Formula & Space group & Method & Result \\
\hline
V3Ru & Immm & MS0 & conventional cell volume 105.3 Å³; number of atoms in the cell 8 \\
B2 ZrZn & - & PET-OMat-S (machine-learned potential) & cell volume V (2 atoms) 37.26 Å³ \\
In3Y3RhCuZn & P-62c & PBEsol & cell volume V 372.9 Å³; number of atoms in the cell 18 \\
BaPdInAl & R3m & r²SCAN & volume of the unit cell (hexagonal axes, 12 atoms) 327.5 Å³ \\
LiVP2Se6 & C2 & r²SCAN & volume of the unit cell 477.8 Å³; number of formula units Z 2; volume per atom 23.89 Å³ \\
BiSbTe3 & R3m & r²SCAN+D4 & volume of the conventional unit cell (hexagonal axes) 514.2 Å³; number of formula units Z 3 \\
Pb4S3Se & Pmmm & SevenNet-l3i5 (machine-learned potential) & unit-cell volume (8 atoms) 222.8 Å³ \\
C2H4Sb4 & Cc & HSE06+D3(BJ) & cell volume V (40 atoms) 736.1 Å³ \\